Calculated properties

Y$_{6}$WO$_{12}$(10$\bar{1}$1) [R$\bar{3}$] on a Zn$_{2}$V$_{2}$O$_{7}$(021) [C2/m] substrate was studied in r2SCAN+rVV10, where its work of separation per unit area equals 1.40 J m⁻², its minimum interfacial distance equals 1.87 angstrom and its interfacial dipole equals -1.21 eV.
KBiSnI$_{6}$ in P312 was studied in r2SCAN+rVV10, where its distance between the nearest bismuth and iodine atoms equals 3.09 angstrom, its distance between the nearest tin and iodine atoms equals 3.17 angstrom and its distance between the nearest potassium and iodine atoms equals 3.45 angstrom.
Within HSE, PbSe in I4/mmm is found to have a calculated band gap energy E$_{g}$ of the free-standing monolayer of 1.86 eV.
Within r²SCAN, AgAuAl in I4mm is found to have a per-atom electron population of the occupied Ag(4d) states of 9.8, a centroid of the occupied Ag 4d PDOS (E$_{F}$ = 0) of -5.49 eV, a per-atom electron population of the occupied Au(5d) states of 9.6, a centroid of the occupied Au 5d PDOS (E$_{F}$ = 0) of -5.42 eV, a per-atom electron population of the occupied Al(3p) states of 2.5 and a centroid of the occupied Al 3p PDOS (E$_{F}$ = 0) of -4.37 eV.
Within r²SCAN, BaLaGaHfO$_{6}$ in R3 is found to have an E$_{f}$ of -3.24 eV atom⁻¹.
Within DD-RSH-CAM, O vacancy in SnTe3O8 in Ia-3 (site 16c at 0.17 0.17 0.17) (remark: further charges may be stable) is found to have a charge-state transition level (2+/0) referenced to the VBM of 3.41 eV and a charge-state transition level (2+/0) under the CBM of 2.40 eV.
Within r2SCAN+U+rVV10, CaFe$_{2}$Cl$_{8}$ in C2/c is found to have an E$_{hull}$ of 53 meV atom⁻¹ and a crystal density of 2.40 g/cm^3.
Ta$_{3}$W in P4/mmm was studied in r²SCAN, where its modulus of rigidity equals 64 GPa and its elastic modulus equals 176 GPa.